r2SCAN+rVV10 gives tetragonal LaOCl (001)/hexagonal WC (10-10) (remark: this method missed its lab check) a zero-frequency relative permittivity of the film in the normal direction of 10.5.
r2SCAN+rVV10 predicts that perovskite YScO3 (100)/bcc W (110) (remark: carriers leaked into the film; this method missed its lab check) has a zero-frequency relative permittivity of the film in the normal direction of 20.2.
r2SCAN+rVV10 gives orthorhombic AlGaN2 (100)/hexagonal MoN (11-20) (remark: this method missed its lab check) a zero-frequency relative permittivity of the film in the normal direction of 8.75.
r2SCAN+rVV10 gives P41212 TeO2(101) on Fm-3m Au(100) (remark: this method missed its lab check) a zero-frequency relative permittivity of the film in the normal direction of 22.4.